Formula  Symmetry  Method  Result
MnNi₂PdN  P4/mmm  DFT-r2SCAN  modulus of rigidity 81.5 GPa; Young's modulus of elasticity 215 GPa; Poisson's ratio 0.32; crystal density 8.62 g/cm3; inverse volume compressibility 196 GPa; universal anisotropy index A^U 0.12
Au₂NpBr₆  C2/c  r2SCAN+rVV10  energy above the convex hull 57 meV atom⁻¹; cohesive energy per atom 3.27 eV atom⁻¹; crystal density 6.41 g/cm3; formation energy with SOC -0.868 eV atom⁻¹